We ran r2SCAN+rVV10 on Mg₅P₂Te₂ (#166) and found that its volume of the unit cell (hexagonal axes, 27 atoms) is 617.2 Å³.
We ran r2SCAN+rVV10 on SmSe₂S (#63) and found that its volume of the unit cell (Z = 4) is 363.8 Å³.
When yttrium oxysulfide (Y₂O₂S) (#194) is calculated with r2SCAN, the volume of the unit cell is 165.2 Å³ and the number of formula units Z is 2.
We ran r2SCAN on beryllium (Be) (#194) and found that its volume of the unit cell (2 atoms) is 15.81 Å³.
When Sr₂Mg₃O₅ (#71) is calculated with r2SCAN, the volume of the unit cell is 258.1 Å³, the number of formula units Z is 2 and the volume per atom is 12.90 Å³.
We ran r2SCAN on sodium hexafluorotitanate (Na₂TiF₆) (#150) and found that its volume of the unit cell is 369.1 Å³ and its number of atoms in the cell is 27.
We ran r2SCAN on Ni₄Cu₅ (#139) and found that its volume of the unit cell is 197.6 Å³, its number of atoms in the cell is 18 and its volume per atom is 10.98 Å³.
We ran PBE on HfZrO4 (Pc) and found that its volume of the unit cell (12 atoms) is 142.5 Å³ and its volume per atom is 11.88 Å³.